First-principles data

Task: estimate the r²SCAN result for monoclinic Sr<sub>4</sub>BiSbBr<sub>2</sub> [P2/m] (1/1 SL).
Answer: energy of formation -1.70 eV/atom

Q: What does r²SCAN give for tetragonal Fe<sub>3</sub>Pd<sub>12</sub>Ag [P4/mmm]?
A: The energy of formation is -0.13 eV/atom.

Task: estimate the r²SCAN result for trigonal RbIrTeO<sub>6</sub> [P312].
Answer: energy of formation -1.16 eV/atom

Q: What does r²SCAN give for tetragonal InMo<sub>4</sub>O<sub>6</sub> [P4/mbm]?
A: The energy of formation is -1.74 eV/atom.

Task: estimate the r²SCAN result for monoclinic YNb<sub>5</sub>C<sub>6</sub> [C2/m].
Answer: energy of formation -0.59 eV/atom

Task: estimate the r²SCAN+rVV10 result for Cs3Rb4NaBr8 [R-3m].
Answer: energy of formation -1.94 eV/atom

Q: What does r²SCAN give for LiCdSb [F-43m]?
A: The energy of formation is -0.48 eV/atom.

Task: estimate the MS0 result for orthorhombic RuCo<sub>4</sub>Ir<sub>3</sub> [Pmmm] (remark: doubtful: it includes the strain energy of another functional's geometry).
Answer: energy of formation 0.03 eV/atom

As measured, BiF3 (phase not stated) has a formation enthalpy of -909.2 kJ/mol (298.15 K).
Task: estimate the r²SCAN+rVV10 result for orthorhombic bismuth trifluoride [Cmcm].
Answer: energy of formation -2.62 eV/atom

Q: What does r²SCAN+rVV10 give for tetragonal lithium pertechnetate [I-4]?
A: The energy of formation is -1.74 eV/atom.

Task: estimate the r²SCAN+rVV10 result for vacancy-ordered double perovskite rubidium hexabromoplatinate.
Answer: energy of formation -1.19 eV/atom

Task: estimate the r²SCAN+U result for monoclinic Ag<sub>4</sub>FeF<sub>8</sub> [C2/m].
Answer: energy of formation -1.60 eV/atom

Q: What does PBEsol give for orthorhombic Mg<sub>3</sub>Rh<sub>2</sub>Au [Cmmm]?
A: The energy of formation is -0.51 eV/atom.

Task: estimate the r²SCAN result for CrMnNi2 [I-4m2].
Answer: energy of formation -0.07 eV/atom

Task: estimate the r²SCAN result for orthorhombic Gd<sub>3</sub>FeO<sub>6</sub> [Cmc2<sub>1</sub>].
Answer: energy of formation -3.24 eV/atom

Task: estimate the r²SCAN result for tetragonal ordered Mg<sub>0.5</sub>Hg<sub>0.25</sub>Zn<sub>0.25</sub>Te [I-42m].
Answer: energy of formation -0.71 eV/atom